Simulation summary

Tl3SmAc2Se6 (C2/m); r²SCAN+rVV10 (remark: 4f levels left out); energy above hull 26 meV/atom; density 7.23 g/cm³; formation energy with spin-orbit coupling -1.578 eV/atom
Tl₂MoI₂Cl₄ (C2/m); r²SCAN+U+rVV10; energy above hull 72 meV/atom; density 5.46 g/cm³; formation energy with spin-orbit coupling -0.902 eV/atom
C₁₄H₁₀Cl₂N₄ (C2/c); r²SCAN+rVV10; energy above hull 366 meV/atom; cohesive energy 5.06 eV/atom; density 1.60 g/cm³
SbOF₃ (Imma); r²SCAN+rVV10; energy above hull 95 meV/atom; cohesive energy 3.75 eV/atom; density 4.92 g/cm³; formation energy with spin-orbit coupling -2.076 eV/atom
NaCo₂(SeO₄)₂(OH)·H₂O (Cm); r²SCAN+U; energy above hull 0.0 meV/atom; density 3.94 g/cm³
Rb₄YI₇ (C2/m); r²SCAN+rVV10; energy above hull 77 meV/atom; cohesive energy 3.12 eV/atom; density 3.57 g/cm³; formation energy with spin-orbit coupling -1.614 eV/atom
MgCdTeSe (R3m); r²SCAN+rVV10; energy above hull 72 meV/atom; cohesive energy 3.01 eV/atom; density 4.69 g/cm³; formation energy with spin-orbit coupling -0.918 eV/atom
CsCeHgBr6 (P312); r²SCAN+rVV10; energy above hull 78 meV/atom; cohesive energy 3.19 eV/atom; density 4.28 g/cm³; formation energy with spin-orbit coupling -1.547 eV/atom
Mg₂SnI₆ (C2/m); r²SCAN+rVV10; energy above hull 12 meV/atom; cohesive energy 2.73 eV/atom; density 4.66 g/cm³; formation energy with spin-orbit coupling -0.958 eV/atom
C₃₀H₂₂Cl₆N₆Pd (P1̄); r²SCAN+rVV10; energy above hull 374 meV/atom; cohesive energy 4.97 eV/atom; density 1.78 g/cm³
K₂CrO₃ (C2/c); r²SCAN+U; energy above hull 14 meV/atom; density 3.22 g/cm³
TlScSe₂ (R3̄m); r²SCAN+rVV10; energy above hull 0.0 meV/atom; cohesive energy 4.45 eV/atom; density 6.59 g/cm³; formation energy with spin-orbit coupling -1.420 eV/atom
Sr6N3ClF2 (P-3m1); r²SCAN; energy above hull 3 meV/atom; cohesive energy 4.29 eV/atom; density 4.40 g/cm³
NaTl2PaBr8 (P2/m); r²SCAN+rVV10; energy above hull 67 meV/atom; cohesive energy 3.39 eV/atom; density 4.89 g/cm³; formation energy with spin-orbit coupling -1.328 eV/atom
Zr₂TiO₆ (P4₂/mnm); r²SCAN; energy above hull 66 meV/atom; cohesive energy 7.22 eV/atom; density 5.01 g/cm³
C₁₆H₁₂FNO₂S (P1̄); r²SCAN+rVV10; energy above hull 281 meV/atom; cohesive energy 5.15 eV/atom; density 1.56 g/cm³